Ni9ZnAs2 in I4/mmm was studied in DFT (r2SCAN), where its largest spin moment within a sphere equals 0.76 μB.

Within r²SCAN+rVV10, amorphous aluminum titanium tellurium oxide (Al/(Al+Ti+Te) = 0.35, Ti/(Al+Ti+Te) = 0.07) (remark: a learned potential made the glass) is found to have a harmonic heat capacity (500 K) of 0.532 J/(g K) and a harmonic heat capacity (600 K) of 0.552 J/(g K).

Within r²SCAN+U+rVV10, beta-Fe2Mo3O12 is found to have a density of 3.60 g/cm³ and an energy above competing phases of 23 meV/atom.

SrTe3 in P-42_1m (at 2 GPa) was studied in GLLB-SC, where its calculated band gap equals 1.16 eV.

Within DFT (r2SCAN), CaHfAu2 in P4/mmm is found to have a field gradient Vzz (Ca) of -2.25 ×10²¹ V/m², a field gradient's asymmetry (Ca) of 0.00, a quadrupole coupling size (Ca) of 2.22 MHz, a highest NQR line (Ca) of 0.477 MHz and a field gradient's asymmetry (Hf) of 0.00.

SnAsS3 in R-3 (on the lattice of SnPS3) was studied in r²SCAN+rVV10, where its mean distance to the nearest neighbour equals 2.305 Å and its mean distance from the As site to its 4 nearest neighbours equals 2.228 Å.

Sr2ZnSbBi in Pmmn was studied in DFT-PBEsol, where its bulk modulus equals 36 GPa.

Within DFT (r2SCAN), CaAg2Al2 in I4/mmm is found to have a unscreened plasma energy of free electrons of 6.65 eV, a least unscreened plasma energy over polarisations of 5.66 eV, a lowest plasmon of 11.24 eV, a plasmonic quality −ε1/ε2 at 633 nm of 0.72, a sunlight absorbed by an opaque piece of 26 % and a daylight through a 10 nm film of 33 %.

CaPtAuAl5 in Imm2 was studied in DFT (r2SCAN), where its permittivity at 633 nm (ε1) equals 1.8 and its permittivity at 633 nm (ε2) equals 23.

the (010) Ag3In2(PO4)3 surface in C2/c (terminated by half a plane of Ag4O4, with 2 O beneath) was studied in DFT (r2SCAN), where its tensile surface stress averaged over directions equals 0.8 N/m.

V4Ni3Co in P4/mmm was studied in SevenNet-0 (machine-learned potential), where its formation energy equals -0.09 eV per atom.

monoclinic Fe2(SO4)3 was studied in r²SCAN+U, where its magnetic moment equals 0.00 μB per atom.